DFT results

1. tetragonal Mg₃In₂Sn in P4/mmm, no. 123: r²SCAN absorptive part of the interband relative permittivity at 3 eV 7.8, absorptive part of the interband relative permittivity at 5 eV 1.5
2. tetragonal ScNiBC in P4/nmm, no. 129: r²SCAN absorptive part of the interband relative permittivity at 0.5 eV 23, absorptive part of the interband relative permittivity at 0.75 eV 34, absorptive part of the interband relative permittivity at 1 eV 27, absorptive part of the interband relative permittivity at 1.25 eV 27, absorptive part of the interband relative permittivity at 1.5 eV 23, absorptive part of the interband relative permittivity at 2 eV 19
3. tetragonal Ba₂IrPtGe in P4/nmm, no. 129: r²SCAN absorptive part of the interband relative permittivity at 0.5 eV 26, absorptive part of the interband relative permittivity at 0.75 eV 22, absorptive part of the interband relative permittivity at 1 eV 12, absorptive part of the interband relative permittivity at 1.25 eV 13, absorptive part of the interband relative permittivity at 1.5 eV 12, absorptive part of the interband relative permittivity at 2 eV 9.9
4. tetragonal Ta₄ZnB in P4/mcc, no. 124: r²SCAN absorptive part of the interband relative permittivity at 3 eV 17, absorptive part of the interband relative permittivity at 5 eV 10
5. cubic HfMnCu₄ in F-43m, no. 216: r²SCAN absorptive part of the interband relative permittivity at 0.5 eV 44, absorptive part of the interband relative permittivity at 0.75 eV 45, absorptive part of the interband relative permittivity at 1 eV 34, absorptive part of the interband relative permittivity at 1.25 eV 27, absorptive part of the interband relative permittivity at 1.5 eV 23, absorptive part of the interband relative permittivity at 2 eV 22
6. monoclinic PdAgSb₄ in P2₁/c, no. 14: r²SCAN absorptive part of the interband relative permittivity at 3 eV 15, absorptive part of the interband relative permittivity at 5 eV 4.1
7. tetragonal CrNi₉Si₂ in P4/mmm, no. 123: r²SCAN absorptive part of the interband relative permittivity at 3 eV 13, absorptive part of the interband relative permittivity at 5 eV 6.9
8. monoclinic TaWAl₂ in Pm, no. 6: r²SCAN absorptive part of the interband relative permittivity at 3 eV 22, absorptive part of the interband relative permittivity at 5 eV 12